Simulation summary

Q: What does r2SCAN meta-GGA give for BaRhPdAs2 (I-4m2)?
A: The convex hull distance ΔE<sub>hull</sub> is 61 meV per atom, the E<sub>coh</sub> is 4.30 eV per atom, the density of states at the Fermi energy is 0.75 per eV per atom, the unrenormalized Sommerfeld coefficient γ<sub>0</sub> is 8.90 mJ/(mol K²) and the calculated density is 7.42 g/cm^3.

Q: What does r2SCAN meta-GGA give for PdInSn<sub>2</sub> (P2<sub>1</sub>/m, no. 11)?
A: The convex hull distance ΔE<sub>hull</sub> is 135 meV per atom, the E<sub>coh</sub> is 3.45 eV per atom, the density of states at the Fermi energy is 0.41 per eV per atom, the unrenormalized Sommerfeld coefficient γ<sub>0</sub> is 3.84 mJ/(mol K²), the calculated density is 8.32 g/cm^3 and the formation enthalpy with spin-orbit coupling is -0.189 eV per atom.

Q: What does r2SCAN meta-GGA give for USbS (P4/nmm)?
A: The convex hull distance ΔE<sub>hull</sub> is 0.0 meV per atom, the E<sub>coh</sub> is 4.96 eV per atom, the density of states at the Fermi energy is 0.50 per eV per atom, the unrenormalized Sommerfeld coefficient γ<sub>0</sub> is 3.54 mJ/(mol K²), the calculated density is 8.77 g/cm^3 and the formation enthalpy with spin-orbit coupling is -1.275 eV per atom.

Task: estimate the r²SCAN+rVV10 result for Sr<sub>3</sub>CaPd<sub>2</sub> (C2/m, no. 12).
Answer: convex hull distance ΔE<sub>hull</sub> 27 meV per atom, E<sub>coh</sub> 3.26 eV per atom, density of states at the Fermi energy 0.43 per eV per atom, unrenormalized Sommerfeld coefficient γ<sub>0</sub> 6.06 mJ/(mol K²) and calculated density 4.09 g/cm^3

Q: What does r2SCAN meta-GGA give for Sr<sub>6</sub>In<sub>2</sub>N (Fm-3m, no. 225)?
A: The convex hull distance ΔE<sub>hull</sub> is 0.0 meV per atom, the E<sub>coh</sub> is 2.79 eV per atom, the density of states at the Fermi energy is 0.56 per eV per atom, the unrenormalized Sommerfeld coefficient γ<sub>0</sub> is 11.79 mJ/(mol K²) and the calculated density is 4.12 g/cm^3.

Q: What does r2SCAN meta-GGA give for WMoRu<sub>6</sub> (P-6m2, no. 187)?
A: The convex hull distance ΔE<sub>hull</sub> is 0.0 meV per atom, the E<sub>coh</sub> is 6.47 eV per atom, the density of states at the Fermi energy is 0.99 per eV per atom, the unrenormalized Sommerfeld coefficient γ<sub>0</sub> is 18.64 mJ/(mol K²), the calculated density is 13.13 g/cm^3 and the formation enthalpy with spin-orbit coupling is -0.048 eV per atom.

Q: What does r2SCAN meta-GGA give for Pd4Pt2B (Fddd)?
A: The convex hull distance ΔE<sub>hull</sub> is 3 meV per atom, the E<sub>coh</sub> is 5.03 eV per atom, the density of states at the Fermi energy is 0.76 per eV per atom, the unrenormalized Sommerfeld coefficient γ<sub>0</sub> is 12.60 mJ/(mol K²), the calculated density is 13.88 g/cm^3 and the formation enthalpy with spin-orbit coupling is -0.173 eV per atom.

Task: estimate the r2SCAN meta-GGA result for Y<sub>2</sub>PdPt<sub>3</sub>Ge<sub>4</sub> (P-4m2, no. 115).
Answer: convex hull distance ΔE<sub>hull</sub> 4 meV per atom, E<sub>coh</sub> 5.42 eV per atom, density of states at the Fermi energy 0.49 per eV per atom, unrenormalized Sommerfeld coefficient γ<sub>0</sub> 11.4 mJ/(mol K²), calculated density 10.47 g/cm^3 and formation enthalpy with spin-orbit coupling -0.915 eV per atom